crystal, symmetry, functional, ΔE(VB1–VB2) [eV]
C15H16N2O3S, P-1, r2SCAN+rVV10, 0.13
O5PdSrY2, "P4/mbm, tetragonal", DFT (r2SCAN), 0.00
Ba2CaSe3, "Fddd, orthorhombic", r2SCAN+rVV10, 0.00
AgBi2CsO4, "C2/m, monoclinic", r2SCAN+rVV10, 0.57
C13H16O3Si, "Cc, monoclinic", r2SCAN+rVV10, 0.00
AsO6VZn, "P-31c, trigonal", DFT (r2SCAN), 0.08
Br2GeTbY, "P3m1, trigonal", r2SCAN+rVV10, 0.00
Bi2LiMo4O16Rb, "C2/c, monoclinic", DFT (r2SCAN), 0.00
BaO3Sr2, "Immm, orthorhombic", DFT (r2SCAN), 0.26
terbium(III) bromide, "P6_3/mmc, hexagonal", r2SCAN+rVV10, 0.36
C6H10Cl4N2Pt, "P2_1/c, monoclinic", r2SCAN+rVV10, 0.00
AtCl5Rb6, "C2/m, monoclinic", r2SCAN+rVV10, 0.00
barium selenite, "Pnma, orthorhombic", DFT (r2SCAN), 0.00
yttrium(III) sulfide, "Pnma, orthorhombic", DFT (r2SCAN), 0.22
CuScSnSe3, P21/m, DFT (r2SCAN), 0.00
Li2O6Pb2W, "P-3, trigonal", r2SCAN+rVV10, 0.77